Simulation summary

Ag<sub>3</sub>ZnGaAl (P2<sub>1</sub>/m, no. 11) / r²SCAN / ω<sub>p</sub>: 6.33 eV / v<sub>F</sub>,rms: 9.59 ×10⁵ m/s / ρ<sub>0</sub> × λ: 12.6 ×10⁻¹⁶ Ω m² / lowest plasma frequency ω<sub>p</sub>: 5.49 eV / maximum plasma frequency: 7.14 eV / figure of merit ρλ along the optimal transport axis: 9.86 ×10⁻¹⁶ Ω m²
Ga<sub>4</sub>BiAs<sub>3</sub> (Amm2, no. 38) / r²SCAN+rVV10 / arithmetic mean of the phonon frequencies: 163 cm-1 / first-moment Debye temperature: 313 K / maximum phonon gap: 0 cm-1 / zero-point energy correction: 30.3 meV per atom / specific heat capacity at constant volume c<sub>V</sub> (T = 298 K): 0.263 J/g·K
Chevrel-phase SnMo<sub>6</sub>Se<sub>8</sub>, (10-11)-oriented surface, half a layer of Sn termination above Se / r²SCAN / electron work function: 4.72 eV
FrGa3 (I-4m2) / r²SCAN / rigidity modulus: 29.1 GPa / elastic modulus: 68.0 GPa / Poisson's ratio σ: 0.17 / crystal density: 6.64 g/cm^3 / B: 34.1 GPa / elastic anisotropy index Aᵁ: 0.35